Calculated properties

crystal & symmetry & method & result \\
\hline
Ta$_{2}$NbAsP$_{2}$ & Amm2 & PET-MAD-S 1.6 (machine-learned potential) & unit cell volume 196.3 Å³; number of formula units Z 2 \\
Mg$_{7}$NiTa$_{16}$O$_{48}$ & Fmmm & HSE06 & unit cell volume (288 atoms) 3275 Å³; volume per atom 11.37 Å³ \\
Li$_{3}$GeC$_{2}$ & Imm2 & PBE & unit cell volume 374.5 Å³; number of formula units Z 4; volume per atom 15.60 Å³ \\
Ti2CrPt9 & P4/mmm & PBEsol & unit cell volume 176.3 Å³; number of atoms in the cell 12 \\
K$_{4}$ZnP$_{2}$ & R$\bar{3}$m & PET-OMat-S (machine-learned potential) & unit cell volume (hexagonal axes, Z = 3) 734.0 Å³ \\
MgS & I4/mcm & r²SCAN & unit cell volume (Z = 8) 378.9 Å³ \\
InSb$_{4}$Te$_{7}$ & P$\bar{3}$m1 & optB86b-vdW & unit cell volume 385.0 Å³; number of atoms in the cell 12; volume per atom 32.08 Å³ \\
WCu & Pmma & SevenNet-l3i5 (machine-learned potential) & unit cell volume (4 atoms) 55.57 Å³ \\